Simulation summary

Q: What does DFT-r2SCAN give for crystalline WN on amorphous ZrO2 with 2 O/nm² between them (remark: a learned potential made the glass; this method failed its lab check)?
A: The WF_eff is 4.175 eV.

Task: estimate the DFT-r2SCAN result for crystalline Ti3Tl on amorphous Al2O3 with 2 O/nm² between them (remark: a learned potential made the glass; this method failed its lab check).
Answer: WF_eff 3.596 eV